Task: estimate the DFT-r2SCAN result for Ca4Rh7Sb6 [Im-3m].
Answer: reflectance at a wavelength of 450 nm 52 %, reflectance at a wavelength of 550 nm 55 %, reflectance at a wavelength of 633 nm 54 % and reflectance at a wavelength of 650 nm 55 %

Q: What does DFT-r2SCAN give for ordered YAs0.75P0.25 [No. 65]?
A: The reflectance at a wavelength of 450 nm is 35 %, the reflectance at a wavelength of 550 nm is 35 %, the reflectance at a wavelength of 633 nm is 37 % and the reflectance at a wavelength of 650 nm is 37 %.